Simulation summary

Experiment gives GaSe (phase not stated) a formation enthalpy of -38.5 kcal/mol (298 K).
Task: estimate the HSE06+D3 result for 3R-gallium(II) selenide.
Answer: E_f -0.67 eV atom⁻¹